Calculated properties

Q: What does r2SCAN meta-GGA give for In4Sb2S9 in P-3c1 (at 300 K)?
A: The lattice thermal conductivity within one 100 nm grain (a) is 0.97 W/(m K), the lattice thermal conductivity within one 100 nm grain (b) is 0.97 W/(m K) and the lattice thermal conductivity within one 100 nm grain (c) is 1.1 W/(m K).

Q: What does r2SCAN meta-GGA give for gallium antimonate in Cmmm (calculated at 600 K)?
A: The lattice thermal conductivity within one 100 nm grain (a) is 10 W/(m K), the lattice thermal conductivity within one 100 nm grain (b) is 6.2 W/(m K) and the lattice thermal conductivity within one 100 nm grain (c) is 14 W/(m K).

Task: estimate the r2SCAN meta-GGA result for Nd3NiAlS7 in P63 (at 600 K).
Answer: lattice thermal conductivity within one 100 nm grain (a) 0.72 W/(m K), lattice thermal conductivity within one 100 nm grain (b) 0.72 W/(m K) and lattice thermal conductivity within one 100 nm grain (c) 1.1 W/(m K)

Q: What does r2SCAN meta-GGA give for Hf3N2O3 in Cm (calculated at 600 K)?
A: The lattice thermal conductivity within one 100 nm grain (a) is 3.1 W/(m K), the lattice thermal conductivity within one 100 nm grain (b) is 5.0 W/(m K) and the lattice thermal conductivity within one 100 nm grain (c) is 4.9 W/(m K).

Q: What does r2SCAN meta-GGA give for Cu2MnSiS4 in Pmn21 (at 300 K)?
A: The lattice thermal conductivity within one 100 nm grain (a) is 2.2 W/(m K), the lattice thermal conductivity within one 100 nm grain (b) is 1.9 W/(m K) and the lattice thermal conductivity within one 100 nm grain (c) is 2.3 W/(m K).

Q: What does r²SCAN+U give for Cr2Ni3O8 in C2221 (calculated at 600 K)?
A: The lattice thermal conductivity within one 100 nm grain (a) is 3.8 W/(m K), the lattice thermal conductivity within one 100 nm grain (b) is 3.0 W/(m K) and the lattice thermal conductivity within one 100 nm grain (c) is 4.1 W/(m K).

Task: estimate the r2SCAN meta-GGA result for 2H-AgGaO2 in P63/mmc (at 300 K).
Answer: lattice thermal conductivity within one 100 nm grain (a) 15 W/(m K), lattice thermal conductivity within one 100 nm grain (b) 15 W/(m K) and lattice thermal conductivity within one 100 nm grain (c) 15 W/(m K)

Task: estimate the r2SCAN meta-GGA result for Ca10(PO4)6Te in P-3 (at 300 K).
Answer: lattice thermal conductivity within one 100 nm grain (a) 1.0 W/(m K), lattice thermal conductivity within one 100 nm grain (b) 1.0 W/(m K) and lattice thermal conductivity within one 100 nm grain (c) 1.4 W/(m K)

Task: estimate the r²SCAN+U result for IrMnO6Sr in P312 (calculated at 600 K).
Answer: lattice thermal conductivity within one 100 nm grain (a) 3.3 W/(m K), lattice thermal conductivity within one 100 nm grain (b) 3.3 W/(m K) and lattice thermal conductivity within one 100 nm grain (c) 1.7 W/(m K)

Q: What does r2SCAN meta-GGA give for scheelite-type sodium perrhenate (calculated at 300 K)?
A: The lattice thermal conductivity within one 100 nm grain (a) is 0.87 W/(m K), the lattice thermal conductivity within one 100 nm grain (b) is 0.87 W/(m K) and the lattice thermal conductivity within one 100 nm grain (c) is 0.79 W/(m K).

Task: estimate the r²SCAN+U result for F6FeRh in R-3 (calculated at 600 K).
Answer: lattice thermal conductivity within one 100 nm grain (a) 4.5 W/(m K), lattice thermal conductivity within one 100 nm grain (b) 4.5 W/(m K) and lattice thermal conductivity within one 100 nm grain (c) 6.4 W/(m K)

Task: estimate the r2SCAN meta-GGA result for Ca2RuSbO6 in P21/c (at 600 K).
Answer: lattice thermal conductivity within one 100 nm grain (a) 2.8 W/(m K), lattice thermal conductivity within one 100 nm grain (b) 2.9 W/(m K) and lattice thermal conductivity within one 100 nm grain (c) 2.6 W/(m K)

Q: What does r²SCAN+U give for MnCrF4 in P21/c (at 300 K)?
A: The lattice thermal conductivity within one 100 nm grain (a) is 4.0 W/(m K), the lattice thermal conductivity within one 100 nm grain (b) is 2.6 W/(m K) and the lattice thermal conductivity within one 100 nm grain (c) is 2.3 W/(m K).

Q: What does r²SCAN+rVV10 give for InRbS2 in I4/mcm (calculated at 300 K)?
A: The lattice thermal conductivity within one 100 nm grain (a) is 1.7 W/(m K), the lattice thermal conductivity within one 100 nm grain (b) is 1.7 W/(m K) and the lattice thermal conductivity within one 100 nm grain (c) is 4.2 W/(m K).

Task: estimate the r²SCAN+rVV10 result for As4Cd2SiSn in I-4 (calculated at 600 K).
Answer: lattice thermal conductivity within one 100 nm grain (a) 1.5 W/(m K), lattice thermal conductivity within one 100 nm grain (b) 1.5 W/(m K) and lattice thermal conductivity within one 100 nm grain (c) 1.3 W/(m K)

Q: What does r²SCAN+rVV10 give for CrPS3Se in C2/m (calculated at 300 K)?
A: The lattice thermal conductivity within one 100 nm grain (a) is 7.9 W/(m K), the lattice thermal conductivity within one 100 nm grain (b) is 5.3 W/(m K) and the lattice thermal conductivity within one 100 nm grain (c) is 0.97 W/(m K).

Q: What does r²SCAN+U give for manganese aluminum oxide in Imma (calculated at 300 K)?
A: The lattice thermal conductivity within one 100 nm grain (a) is 8.8 W/(m K), the lattice thermal conductivity within one 100 nm grain (b) is 8.7 W/(m K) and the lattice thermal conductivity within one 100 nm grain (c) is 8.3 W/(m K).

Q: What does r2SCAN meta-GGA give for scandium arsenate in Cmcm (calculated at 300 K)?
A: The lattice thermal conductivity within one 100 nm grain (a) is 8.6 W/(m K), the lattice thermal conductivity within one 100 nm grain (b) is 5.1 W/(m K) and the lattice thermal conductivity within one 100 nm grain (c) is 8.2 W/(m K).

Task: estimate the r2SCAN meta-GGA result for KSe8V5 in Cm (calculated at 300 K).
Answer: lattice thermal conductivity within one 100 nm grain (a) 0.93 W/(m K), lattice thermal conductivity within one 100 nm grain (b) 2.2 W/(m K) and lattice thermal conductivity within one 100 nm grain (c) 0.82 W/(m K)

Task: estimate the r2SCAN meta-GGA result for AlGaO3 in Pna21 (calculated at 600 K).
Answer: lattice thermal conductivity within one 100 nm grain (a) 2.1 W/(m K), lattice thermal conductivity within one 100 nm grain (b) 1.8 W/(m K) and lattice thermal conductivity within one 100 nm grain (c) 1.8 W/(m K)

Task: estimate the r2SCAN meta-GGA result for CaIn2O6Ti in R3 (calculated at 600 K).
Answer: lattice thermal conductivity within one 100 nm grain (a) 2.8 W/(m K), lattice thermal conductivity within one 100 nm grain (b) 2.8 W/(m K) and lattice thermal conductivity within one 100 nm grain (c) 2.6 W/(m K)

Task: estimate the r2SCAN meta-GGA result for CaCu2O6Sr3 in Cm (calculated at 600 K).
Answer: lattice thermal conductivity within one 100 nm grain (a) 2.3 W/(m K), lattice thermal conductivity within one 100 nm grain (b) 2.9 W/(m K) and lattice thermal conductivity within one 100 nm grain (c) 2.0 W/(m K)

Q: What does r²SCAN+rVV10 give for As4Cd2GeSn in I-4 (calculated at 600 K)?
A: The lattice thermal conductivity within one 100 nm grain (a) is 1.6 W/(m K), the lattice thermal conductivity within one 100 nm grain (b) is 1.6 W/(m K) and the lattice thermal conductivity within one 100 nm grain (c) is 1.5 W/(m K).

Task: estimate the r2SCAN meta-GGA result for Gd3O3Sb in C2/m (calculated at 600 K).
Answer: lattice thermal conductivity within one 100 nm grain (a) 0.98 W/(m K), lattice thermal conductivity within one 100 nm grain (b) 1.6 W/(m K) and lattice thermal conductivity within one 100 nm grain (c) 0.96 W/(m K)

Task: estimate the r2SCAN meta-GGA result for cristobalite-like boron phosphate (calculated at 600 K).
Answer: lattice thermal conductivity within one 100 nm grain (a) 17 W/(m K), lattice thermal conductivity within one 100 nm grain (b) 17 W/(m K) and lattice thermal conductivity within one 100 nm grain (c) 15 W/(m K)

Task: estimate the r²SCAN+rVV10 result for P4Sr3 in Fdd2 (calculated at 600 K).
Answer: lattice thermal conductivity within one 100 nm grain (a) 1.1 W/(m K), lattice thermal conductivity within one 100 nm grain (b) 0.94 W/(m K) and lattice thermal conductivity within one 100 nm grain (c) 1.1 W/(m K)

Task: estimate the r2SCAN meta-GGA result for CrS4ScZn in Imma (calculated at 300 K).
Answer: lattice thermal conductivity within one 100 nm grain (a) 4.9 W/(m K), lattice thermal conductivity within one 100 nm grain (b) 5.1 W/(m K) and lattice thermal conductivity within one 100 nm grain (c) 4.5 W/(m K)

Task: estimate the r²SCAN+U result for CaNiP2O7 in P-1 (at 300 K).
Answer: lattice thermal conductivity within one 100 nm grain (a) 2.3 W/(m K), lattice thermal conductivity within one 100 nm grain (b) 3.2 W/(m K) and lattice thermal conductivity within one 100 nm grain (c) 2.6 W/(m K)

Q: What does r2SCAN meta-GGA give for AgInW2O8 in C2/c (at 300 K)?
A: The lattice thermal conductivity within one 100 nm grain (a) is 2.6 W/(m K), the lattice thermal conductivity within one 100 nm grain (b) is 1.8 W/(m K) and the lattice thermal conductivity within one 100 nm grain (c) is 4.2 W/(m K).

Task: estimate the r2SCAN meta-GGA result for BaNi2S4 in P21/m (calculated at 600 K).
Answer: lattice thermal conductivity within one 100 nm grain (a) 2.0 W/(m K), lattice thermal conductivity within one 100 nm grain (b) 2.7 W/(m K) and lattice thermal conductivity within one 100 nm grain (c) 1.2 W/(m K)

Task: estimate the r²SCAN+rVV10 result for cadmium sulphide in R3m (calculated at 300 K).
Answer: lattice thermal conductivity within one 100 nm grain (a) 5.0 W/(m K), lattice thermal conductivity within one 100 nm grain (b) 5.0 W/(m K) and lattice thermal conductivity within one 100 nm grain (c) 4.7 W/(m K)

Q: What does r2SCAN meta-GGA give for beryllia in P63/m (calculated at 300 K)?
A: The lattice thermal conductivity within one 100 nm grain (a) is 20 W/(m K), the lattice thermal conductivity within one 100 nm grain (b) is 20 W/(m K) and the lattice thermal conductivity within one 100 nm grain (c) is 66 W/(m K).